{"compound": "K3NdAc2Te6", "space_group": "C2/m", "method": "r2SCAN+rVV10", "cell volume V (24 atoms) [Å³]": 947.8}